Simulation summary

| formula | symmetry | method | formation energy [eV per atom] | expt. |
|---|---|---|---|---|
| cubic Be₄SiN₄ | No. 199 | DFT-r2SCAN | -1.27 | - |
| monoclinic RhPtGa₂ | No. 4 | DFT-r2SCAN | -0.67 | - |
| monoclinic K₂Ca₃Si₃O₁₀ | No. 15 | DFT-r2SCAN | -3.06 | - |
| rhombohedral ZrTiN₂ | No. 166 | DFT-r2SCAN | -1.89 | - |
| NaBaGe2 | Pnma | r²SCAN+rVV10 | -0.53 | - |
| K6Ni5F24 | R-3m | r²SCAN+U | -2.21 | - |
| hexagonal BaAuBi | No. 194 | DFT-r2SCAN | -0.93 | - |
| orthorhombic MnAs₂ | No. 58 | DFT-r2SCAN | -0.28 | - |
| MgZnO2 | P3m1 | DFT (LDA) | -2.32 | - |
| Li2TiS3 | C2/c | r²SCAN+rVV10 | -1.57 | - |
| hexagonal Tl₆ZnS₄ | No. 186 | r²SCAN+rVV10 | -0.44 | - |
| TmMg5Ir4 | P4/m | DFT-r2SCAN | -0.48 | - |
| celestine (SrSO₄) | - | r²SCAN+rVV10 | -2.49 | formation enthalpy -1456.9 kJ/mol, or -2.5166 eV/atom (celestite) |
| nitratine (NaNO₃) | No. 167 | DFT-r2SCAN | -1.00 | formation enthalpy -467.9 kJ/mol (298 K) |
| hexagonal Pd₂Ge | - | DFT-PBE | -0.53 | - |
| tetragonal HfSnN₂F₂ | No. 115 | DFT-PBEsol | -1.63 | - |
| orthorhombic Ta₂RhIrSn₂ | No. 51 | DFT-r2SCAN | -0.23 | - |
| rhombohedral CaS₂O₆ | No. 166 | DFT-r2SCAN | -1.91 | - |
| rhombohedral Tl₃SbS₃ | No. 160 | DFT-r2SCAN | -0.43 | - |
| tetragonal NaPtH | No. 123 | DFT-r2SCAN | -0.19 | - |
| orthorhombic LiTa₂N₃ | No. 71 | DFT-r2SCAN | -1.30 | - |
| monoclinic Na₄Co₅O₉ | No. 12 | r²SCAN+U | -1.44 | - |
| monoclinic CdGeI₄ | No. 12 | r²SCAN+D4 | -0.51 | - |
| Sn3PbTe4 | Pm-3m | DFT-PBEsol | -0.31 | - |